crystal	symmetry	method	V/N [Å^3/atom]
monoclinic C₄H₁₀F₄SnS₂	P2₁/c	HSE06+D3	10.8
Tl2MgSnTe4	I-42m	r2SCAN+rVV10	32.6